When Ca3O4H2 in R-3m is calculated with r²SCAN, the ρ is 2.87 g cm⁻³, the signed distance to the hull of all other phases (positive above) is 12 meV/atom and the cohesive energy of the solid is 5.02 eV/atom.
We ran r²SCAN on CaLiC2N in Cm and found that its ρ is 2.26 g cm⁻³ and its cohesive energy of the solid is 5.26 eV/atom.